compound	symmetry	theory	result
Sn7Ge6Si3	Pm	HISS	unit-cell volume 426.7 Å³; number of formula units Z 1
MgZnTl2F6	Fm-3m	vdW-DF3-opt1	unit-cell volume 548.6 Å³; number of formula units Z 4
MoNb2CN2	P3m1, no. 156	r2SCAN	unit-cell volume (6 atoms) 64.47 Å³
Os	P63/mmc	PBE0	unit-cell volume 27.62 Å³; number of atoms in the cell 2
wolframite-type scandium orthoniobate	P2/c, no. 13	AM05	unit-cell volume (12 atoms) 140.9 Å³; volume per atom 11.74 Å³
Sr3MgAu3 intermetallic	C2/m, no. 12	r2SCAN	unit-cell volume (Z = 4) 797.7 Å³
Ba6Ni5O15	R32	PBEsol	unit-cell volume (hexagonal axes, Z = 3) 1058 Å³
Al2AsBi	R3m, no. 160	LDA	unit-cell volume (hexagonal axes, 12 atoms) 319.5 Å³
YbO	Fm-3m	r2SCAN	unit-cell volume 108.6 Å³; number of atoms in the cell 8; volume per atom 13.57 Å³
rutile zinc(II) fluoride	-	PBE	unit-cell volume 73.32 Å³; number of formula units Z 2; volume per atom 12.22 Å³
calcium mercury titanium fluoride Ca3HgTi8F40	Cm, no. 8	PBE0	unit-cell volume 1645 Å³; number of formula units Z 2
sodium metaborate	R-3c, no. 167	BLYP	unit-cell volume (hexagonal axes) 842.4 Å³; number of formula units Z 18; volume per atom 11.70 Å³